First-principles data

According to DFT-r2SCAN, ScHfGe4 (Amm2) has an energy above hull of 0.0 meV/atom, a cohesive energy of 4.86 eV/atom, a states at Fermi level of 0.26 per eV per atom, an unenhanced Sommerfeld coefficient of 3.72 mJ/(mol K²), a density of 7.87 g/cm³ and a formation energy with spin-orbit coupling of -0.543 eV/atom.